1. ZrRuIn5 (space group P4/mmm): r2SCAN unit-cell volume 151.4 Å³, number of atoms in the cell 7, volume per atom 21.63 Å³
2. ZnBe2N2 (space group Pnma): r2SCAN unit-cell volume (Z = 4) 163.0 Å³, volume per atom 8.150 Å³
3. CdGeK$_{2}$SSe$_{3}$ (space group Cm): r2SCAN unit cell volume 433.6 Å³, number of formula units Z 2, volume per atom 27.10 Å³
4. Co$_{2}$Y$_{2}$Zr (space group P4/mbm): r2SCAN volume of the unit cell (Z = 2) 206.0 Å³, volume per atom 20.60 Å³
5. Co$_{7}$Mo$_{4}$Ta$_{2}$ (space group R3m): PBEsol cell volume (hexagonal axes) 489.9 Å³, number of atoms in the cell 39
6. PbCd2S3 (space group P1): PBEsol (remark: doubtful: the cells may differ in a second way, such as a distortion that only some of them made, so their differences needn't come from the stated change) cell volume 146.5 Å³, number of atoms in the cell 6
7. Ta3Nb2VN3 (space group Cm): rev-vdW-DF2 conventional cell volume (18 atoms) 233.0 Å³
8. B$_{3}$Hg$_{4}$O$_{10}$Sb (space group Cm): PBE unit cell volume 556.3 Å³, number of atoms in the cell 36
9. Rb2LiCdF6 (space group Fm-3m): LDA volume of the conventional unit cell 547.9 Å³, number of formula units Z 4
10. ScZrN2 (space group P4/mmm): r2SCAN unit cell volume 46.76 Å³, number of formula units Z 1
11. C$_{3}$SiSn$_{2}$ (space group Imm2): LDA unit cell volume (Z = 2) 162.0 Å³
12. BeGe$_{2}$P$_{4}$Sn (space group I$\bar{4}$): MACE-MPA-0 (machine-learned potential) unit cell volume 332.6 Å³, number of formula units Z 2
13. Co$_{2}$Cr$_{2}$Nb$_{3}$V (space group Fmm2): r²SCAN+rVV10 unit cell volume 436.8 Å³, number of formula units Z 4, volume per atom 13.65 Å³
14. GeO$_{8}$Sn$_{2}$Zr (space group Cmm2): LDA+U volume of the conventional unit cell (Z = 2) 278.0 Å³
15. Hf3S2Se3Te (space group P3m1): rev-vdW-DF2 unit cell volume (Z = 1) 221.4 Å³
16. CaScGaO4 (space group Pnma): HSE06 unit cell volume 356.7 Å³, number of formula units Z 4, volume per atom 12.74 Å³
17. Al$_{16}$Ca$_{3}$Mg (space group Pm): SevenNet-l3i5 (machine-learned potential) unit-cell volume 410.5 Å³, number of formula units Z 1, volume per atom 20.53 Å³
18. C7H6N2O2S (space group Pna21): r²SCAN+rVV10 conventional cell volume 783.4 Å³, number of formula units Z 4
19. Si4GePt3 (space group R3): PBEsol unit-cell volume (hexagonal axes, Z = 3) 398.1 Å³
20. AlGaSb$_{2}$ (space group Pmc2$_{1}$): PBEsol unit-cell volume (8 atoms) 230.7 Å³
21. B$_{3}$N$_{2}$P (space group Imm2): PET-OMAD-S (machine-learned potential) volume of the conventional unit cell (Z = 2) 91.48 Å³, volume per atom 7.623 Å³
22. Ga$_{2}$Sr$_{5}$ (space group C2/c): r2SCAN cell volume V (28 atoms) 1138 Å³
23. Fe3Co4 (space group I4/mmm): PBEsol volume of the unit cell (Z = 2) 152.6 Å³
24. U3P2S2 (space group I-4): r2SCAN unit cell volume 592.2 Å³, number of atoms in the cell 28
25. Cr$_{2}$Se$_{4}$Ti (space group C2/m): PET-OMat-S (machine-learned potential) cell volume 279.4 Å³, number of atoms in the cell 14
26. InN$_{4}$Sc$_{3}$ (space group C2/c): r2SCAN unit cell volume (32 atoms) 376.9 Å³
27. BaNa (space group Pm$\bar{3}$m): PBE conventional cell volume (Z = 1) 103.3 Å³
28. ZrTaC2 (space group P4/mmm): r2SCAN cell volume 47.89 Å³, number of atoms in the cell 4, volume per atom 11.97 Å³
29. Ba$_{2}$CoNbO$_{6}$ (space group Fm$\bar{3}$m): r2SCAN cell volume (40 atoms) 502.8 Å³
30. GeN$_{2}$OPb (space group Cm): LAK cell volume (10 atoms) 175.6 Å³
31. Al$_{2}$Se$_{4}$Zn (space group C2): PET-OMAD-S (machine-learned potential) volume of the conventional unit cell (14 atoms) 329.5 Å³
32. In3V2NiSe6 (space group P-62m): LDA (remark: doubtful) conventional cell volume (Z = 1) 245.0 Å³